Simulation summary

Crystal, Symmetry, Theory, Result
Zn3TeN4, I-42m, HISS, cell volume (Z = 2) 197.5 Å³
BaPdO2, Pnma, r2SCAN, unit-cell volume 300.6 Å³; number of atoms in the cell 16; volume per atom 18.79 Å³
Ga4NP2As, R3m, LDA, conventional cell volume (hexagonal axes) 434.9 Å³; number of formula units Z 3
AlGa2InSb4, "I-4, tetragonal", PET-OMat-S+D3(BJ) (machine-learned potential), unit-cell volume 485.0 Å³; number of formula units Z 2
BAl2P2As, "P3m1, trigonal", HSE12s, unit cell volume 216.9 Å³; number of formula units Z 2
Mg4CeAs4, "C2/m, monoclinic", PBE, unit cell volume (Z = 2) 451.8 Å³
RbCsHOCl, "P1, triclinic", HISS, volume of the conventional unit cell 139.8 Å³; number of atoms in the cell 5; volume per atom 27.96 Å³
As2O3, "P2_1, monoclinic", rVV10, cell volume (Z = 4) 329.4 Å³
Al3InP2Sb2, "R3m, rhombohedral", r2SCAN+D4+SOC, unit cell volume (hexagonal axes) 620.0 Å³; number of atoms in the cell 24
CrSiP2N6, "C2/c, monoclinic", r2SCAN, cell volume V (Z = 4) 356.8 Å³
Mg2YbSb2, "P-3m1, trigonal", r2SCAN, unit cell volume (Z = 1) 139.4 Å³
VCsO2Cl2, "Pnma, orthorhombic", r2SCAN+rVV10, unit-cell volume 575.8 Å³; number of formula units Z 4